DFT results

With r2SCAN with HSE06 band edges, we obtain for C on O's site in RbMoO3(IO3) (space group Pna21) (site 4a at 0.06 0.52 0.97) (remark: further charges may be stable) a (4+/2+) CTL above the VBM of 2.25 eV, a (4+/2+) CTL below the CBM of 1.50 eV, a (2+/0) CTL above the VBM of 2.85 eV and a (2+/0) CTL below the CBM of 0.90 eV.
Calculations on a Sc dopant on a Mg site in MgAl₂TiO₆ (space group R3) with r2SCAN with HSE06 band edges (remark: further charges may be stable) yield a (+/0) CTL above the VBM of 4.04 eV and a donor ionization energy (+/0) of 1.20 eV.
Calculations on a complex of the Hf vacancy and a Ti dopant on a Hf site in zircon-type hafnium silicate with HSE06 hybrid DFT (remark: Ti_Hf–v_Hf(-4) may not be converged) yield a (2−/4−) CTL above the VBM of 2.17 eV and a (2−/4−) CTL below the CBM of 5.07 eV.
Calculations on a complex of a Sb dopant on a Sn site and a Nb dopant on a Sn site in rutile tin dioxide with HSE06 hybrid DFT (remark: at or just beyond a band edge in HSE06) yield a (+/0) CTL above the VBM of 3.08 eV and a donor ionization energy (+/0) of -0.24 eV.
With HSE06 hybrid DFT, we obtain for the Bi vacancy in Bi₃In₅S₁₂ (space group C2/m) (atomic position 4i: 0.45, 0, 0.29) (remark: further charges may be stable) a (+/3−) CTL above the VBM of 0.98 eV and a (+/3−) CTL below the CBM of 1.10 eV.
Calculations on interstitial H in Zn2Sn2As3P (space group C2) with HSE06 hybrid DFT yield a (+/0) CTL above the VBM of 0.97 eV and a donor ionization energy (+/0) of 0.00 eV.
Calculations on N on O's site in SrIn2O4 (space group Pnma) (site 4c at 0.29 0.25 0.83) with HSE06 hybrid DFT (remark: further charges may be stable) yield a (3+/0) CTL above the VBM of 1.06 eV, a (3+/0) CTL below the CBM of 2.42 eV, an acceptor ionization energy (0/−) of 1.85 eV and a (0/−) CTL below the CBM of 1.64 eV.
With r2SCAN with HSE06 band edges, we obtain for an O dopant on a N site in barium azide (Ba(N₃)₂) (space group P2₁/m) (on the 2e position, fractional coordinates 0.78, 0.25, 0.58) (remark: further charges may be stable) a (+/0) CTL above the VBM of 1.94 eV, a donor ionization energy (+/0) of 3.15 eV, an acceptor ionization energy (0/−) of 2.77 eV and a (0/−) CTL below the CBM of 2.32 eV.
With HSE06 hybrid DFT, we obtain for a Cl dopant on an O site in a-Ta₂₈.₅₇O₇₁.₄₃ (avg. over sites) (remark: this method failed its lab check; a learned potential made the glass; the carrier often lies away from the defect) an acceptor ionization energy (0/−) of 4.31 eV, a (0/−) CTL below the CBM of 0.58 eV, a (+/−) CTL above the VBM of 4.43 eV and a (+/−) CTL below the CBM of 0.46 eV.
With r2SCAN with HSE06 band edges, we obtain for interstitial Li in scandium(III) selenide (Sc₂Se₃) (space group Fddd) a (+/0) CTL above the VBM of 1.44 eV and a donor ionization energy (+/0) of 0.02 eV.
Calculations on Cl on O's site in Bi7Ta3O18 (space group P1) (site 1a at 0.12 0.51 0.43) with HSE06 hybrid DFT yield a (+/−) CTL above the VBM of 3.11 eV and a (+/−) CTL below the CBM of 0.55 eV.
With HSE06 hybrid DFT, we obtain for interstitial H in KDyS₂ (space group R3̄m) (remark: 4f levels left out) a (+/−) CTL above the VBM of 2.16 eV and a (+/−) CTL below the CBM of 1.06 eV.
Calculations on B vacancy in Tl3BS3 (space group P21/m) with r2SCAN with HSE06 band edges yield a (+/−) CTL above the VBM of 0.78 eV, a (+/−) CTL below the CBM of 0.98 eV, a (−/3−) CTL above the VBM of 1.08 eV and a (−/3−) CTL below the CBM of 0.67 eV.
With r2SCAN meta-GGA, we obtain for a Ga dopant on an Al site in θ-alumina (remark: at or just beyond a band edge in HSE06) an acceptor ionization energy (0/−) of 5.92 eV.
With r2SCAN+rVV10 with HSE06 band edges, we obtain for an Er dopant on a Hg site in HgCd₂S₃ (space group Cc) (remark: 4f levels left out) a (+/0) CTL above the VBM of 1.51 eV and a donor ionization energy (+/0) of 0.01 eV.
With DD-RSH-CAM, we obtain for a N dopant on a S site in Ag₂MgSnS₄ (space group P4̄2m) an acceptor ionization energy (0/−) of 1.17 eV and a (0/−) CTL below the CBM of 0.99 eV.
With r2SCAN with HSE06 band edges, we obtain for a P dopant on a Si site in Na₂MgSi₅O₁₂ pyroxene (Wyckoff position 4g (0.2, 0.34, 0.46)) a (+/−) CTL above the VBM of 5.64 eV and a (+/−) CTL below the CBM of 1.36 eV.
Calculations on O on N's site in SiN2 (space group Pa-3) with HSE06 hybrid DFT yield a (+/0) CTL above the VBM of 1.85 eV, a donor ionization energy (+/0) of 4.89 eV, an acceptor ionization energy (0/−) of 2.38 eV and a (0/−) CTL below the CBM of 4.35 eV.
Calculations on a Li dopant on a Zn site in ZnPtF₆ (space group R3̄) with DD-RSH-CAM (remark: further charges may be stable) yield an acceptor ionization energy (0/−) of 2.12 eV and a (0/−) CTL below the CBM of 5.37 eV.
With HSE06 hybrid DFT, we obtain for interstitial H in Zn₃In₂Se₆ (space group R3) a (+/−) CTL above the VBM of 1.67 eV and a (+/−) CTL below the CBM of 0.22 eV.
Calculations on a F dopant on a S site in CdBeS₂ (space group I4̄2d) with r2SCAN with HSE06 band edges (remark: further charges may be stable) yield a (+/−) CTL above the VBM of 2.25 eV and a (+/−) CTL below the CBM of 1.27 eV.
Calculations on a F dopant on an O site in C₁₆H₁₂K₂O₆ (space group P2₁/c) (on the 4e position, fractional coordinates 0.08, 0.66, 0.32) with HSE06 hybrid DFT yield a (+/0) CTL above the VBM of 2.84 eV and a donor ionization energy (+/0) of 1.87 eV.
With HSE06 hybrid DFT, we obtain for Sc vacancy in Cu2ScInO4 (space group P-3m1) a (2−/3−) CTL above the VBM of 1.00 eV and a (2−/3−) CTL below the CBM of 1.11 eV.
Calculations on a La dopant on a Hg site in Cu₂HgSnSeS₃ (space group Cm) with HSE06 hybrid DFT yield a (+/0) CTL above the VBM of 0.62 eV and a donor ionization energy (+/0) of 0.00 eV.